Calculated properties

* TaRu6Ga5 (Cmmm): PET-MAD-S 1.6 (machine-learned potential) unit cell volume (24 atoms) 333.4 Å³
* AuAg2Lu3O6 (C2/m): r2SCAN meta-GGA unit cell volume (Z = 2) 374.4 Å³
* HfPI (P3m1): PET-MAD-S 1.6+D3(BJ) (machine-learned potential) unit cell volume (Z = 1) 81.15 Å³
* ZnBaSbTe4 (C2/m): r2SCAN meta-GGA unit cell volume 1067 Å³, number of formula units Z 4
* HfZr2Ni2 (C2/m): r2SCAN meta-GGA unit cell volume 357.0 Å³, number of formula units Z 4, volume per atom 17.85 Å³
* stetindite (cerium(IV) orthosilicate): r2SCAN meta-GGA unit cell volume 305.0 Å³, number of formula units Z 4, volume per atom 12.71 Å³
* B-Ta2O5 (C2/c): r2SCAN meta-GGA unit cell volume (Z = 4) 335.2 Å³
* Y4PAsBi2 (P2/m): r2SCAN meta-GGA unit cell volume 219.2 Å³, number of formula units Z 1
* Cu4BaAs2 (R-3m): DFT-LDA unit cell volume (hexagonal axes, 21 atoms) 354.4 Å³
* Ni4Zr3 (R-3): r2SCAN meta-GGA unit cell volume (hexagonal axes, Z = 6) 647.2 Å³
* Au2Pt (I4/mmm): SCAN unit cell volume 97.54 Å³, number of atoms in the cell 6
* InZn2AgTe4 (I-4): r2SCAN+rVV10 unit cell volume (Z = 2) 489.9 Å³, volume per atom 30.62 Å³
* ruthenium(VIII) oxide (RuO4) (C2/c): r2SCAN+D3(BJ) unit cell volume 291.0 Å³, number of atoms in the cell 20, volume per atom 14.55 Å³
* WVTa6 (I4/mmm): r2SCAN meta-GGA unit cell volume 277.1 Å³, number of formula units Z 2
* silicon dioxide (SiO2) (Ibam): r2SCAN meta-GGA unit cell volume (Z = 12) 465.8 Å³, volume per atom 12.94 Å³
* SnCu2BeSe2S2 (C2): r2SCAN meta-GGA unit cell volume 318.5 Å³, number of atoms in the cell 16